{"formula": "tetragonal ordered CaNi2Sb0.5As1.5", "sg": "P-4m2", "xc": "r2SCAN", "shear modulus μ [GPa]": 34.7, "Young's modulus [GPa]": 93.8, "Poisson's coefficient ν": 0.35, "mass per unit volume [g/cm³]": 6.44, "bulk modulus under hydrostatic loading [GPa]": 104, "universal anisotropic index": 0.05}
{"formula": "triclinic C10H13NaO9", "sg": "P-1", "xc": "r²SCAN+rVV10", "shear modulus μ [GPa]": 6.2, "Young's modulus [GPa]": 16.5, "Poisson's coefficient ν": 0.34, "mass per unit volume [g/cm³]": 1.72, "bulk modulus under hydrostatic loading [GPa]": 14.2, "universal anisotropic index": 13}